Computed values

1. monoclinic FeHC5O4 in #12: r²SCAN shear modulus μ 28.8 GPa, Young's modulus 75.3 GPa, ν 0.31, ρ 2.70 g/cm3, bulk modulus of elasticity 45.2 GPa, universal elastic anisotropy (A_U) 4.8
2. triclinic Ca2Se3O8 in #2: r²SCAN shear modulus μ 23.4 GPa, Young's modulus 58.6 GPa, ν 0.25, ρ 3.78 g/cm3, bulk modulus of elasticity 36.3 GPa, universal elastic anisotropy (A_U) 1.1
3. tetragonal Al2CuRhLa in #129: r²SCAN shear modulus μ 46.7 GPa, Young's modulus 121 GPa, ν 0.29, ρ 6.39 g/cm3, bulk modulus of elasticity 95.6 GPa, universal elastic anisotropy (A_U) 0.23
4. MnTiO3 in Pnma: r2SCAN+U shear modulus μ 104 GPa, Young's modulus 268 GPa, ν 0.28, ρ 4.84 g/cm3, bulk modulus of elasticity 205 GPa, universal elastic anisotropy (A_U) 0.06 [experiment: bulk modulus 227 GPa (perovskite, GdFeO3 type (MnTiO3 III), isothermal, compressibility); MnTiO3 (hexagonal, R-3): density 4.55 g/cm³ (298 K)]
5. cubic AlCoNb6 in #200: r²SCAN shear modulus μ 76.8 GPa, Young's modulus 201 GPa, ν 0.31, ρ 7.94 g/cm3, bulk modulus of elasticity 177 GPa, universal elastic anisotropy (A_U) 0.35
6. Sb3AsTe3 in R-3m: r2SCAN+rVV10 shear modulus μ 22.0 GPa, Young's modulus 54.9 GPa, ν 0.25, ρ 6.39 g/cm3, bulk modulus of elasticity 33.2 GPa, universal elastic anisotropy (A_U) 1.8
7. orthorhombic AuPt5Y2 in #55: r²SCAN shear modulus μ 73.2 GPa, Young's modulus 193 GPa, ν 0.32, ρ 16 g/cm3, bulk modulus of elasticity 176 GPa, universal elastic anisotropy (A_U) 0.31
8. triclinic Mg7GeSb8F40 in #1: r²SCAN shear modulus μ 23 GPa, Young's modulus 58 GPa
9. monoclinic Zr3Sc2C4 in #12: GGA-PBEsol shear modulus μ 115 GPa, Young's modulus 278 GPa
10. orthorhombic Al6Ag6Y in #71: r²SCAN shear modulus μ 46.4 GPa, Young's modulus 120 GPa, ν 0.30, ρ 6.62 g/cm3, bulk modulus of elasticity 98.9 GPa, universal elastic anisotropy (A_U) 0.27
11. orthorhombic AgCa in #62: r²SCAN shear modulus μ 16.4 GPa, Young's modulus 43.1 GPa, ν 0.32, ρ 4.59 g/cm3, bulk modulus of elasticity 38.3 GPa, universal elastic anisotropy (A_U) 0.53
12. orthorhombic CoNbB2 in #62: r²SCAN shear modulus μ 184 GPa, Young's modulus 452 GPa, ν 0.23, ρ 7.51 g/cm3, bulk modulus of elasticity 276 GPa, universal elastic anisotropy (A_U) 0.21